Computed values

DFT (r2SCAN) run on Sr2PtRhN2 (space group No. 47) finished: volume of the conventional unit cell (6 atoms) = 111.6 Å³
r²SCAN+rVV10 run on CsIr4Ge3 (space group No. 123) finished: volume of the conventional unit cell (Z = 1) = 167.9 Å³
MACE-MPA-0 (machine-learned potential) run on GeTiO3 (space group No. 38) finished: volume of the conventional unit cell = 125.2 Å³, number of formula units Z = 2
PET-OMat-S+D3(BJ) (machine-learned potential) run on tetragonal PbTiO3 finished: volume of the conventional unit cell (5 atoms) = 64.75 Å³, volume per atom = 12.95 Å³
DFT (r2SCAN) run on PaPtAl (space group F-43m) finished: volume of the conventional unit cell (Z = 4) = 274.7 Å³
DFT (r2SCAN) run on Ca2YOF5 (space group No. 44) finished: volume of the conventional unit cell (Z = 2) = 239.9 Å³
vdW-DF2 run on Mg2Zr3In3 (space group No. 21) finished: volume of the conventional unit cell (16 atoms) = 385.2 Å³, volume per atom = 24.08 Å³
r²SCAN+rVV10 run on TlSi2P2 (space group No. 12) finished: volume of the conventional unit cell (20 atoms) = 441.2 Å³
hybrid DFT (HSE06) run on CoNiAl (space group No. 156) (remark: doubtful: the cell isn't fully relaxed) finished: volume of the conventional unit cell (Z = 2) = 77.54 Å³
PET-MAD-S 1.6 (machine-learned potential) run on bcc Rb finished: volume of the conventional unit cell = 187.3 Å³, number of atoms in the cell = 2
r²SCAN+SOC run on YPb3 (space group No. 221) finished: volume of the conventional unit cell (Z = 1) = 114.9 Å³, volume per atom = 28.72 Å³
r²SCAN+rVV10 run on GeSb3Te6 (space group R-3m) finished: volume of the conventional unit cell (hexagonal axes) = 1882 Å³, number of formula units Z = 6, volume per atom = 31.36 Å³
PBE+D3(BJ) run on HfSSe (space group No. 8) finished: volume of the conventional unit cell = 414.1 Å³, number of formula units Z = 6
DFT-PBEsol run on Sc2TeSe (space group No. 8) finished: volume of the conventional unit cell = 711.6 Å³, number of atoms in the cell = 32, volume per atom = 22.24 Å³
DFT-PBEsol run on ZrCuGaSn (space group No. 2) finished: volume of the conventional unit cell = 69.60 Å³, number of formula units Z = 1
PET-OMat-S (machine-learned potential) run on Hf2Mo3Si4 (space group No. 14) finished: volume of the conventional unit cell = 280.6 Å³, number of formula units Z = 2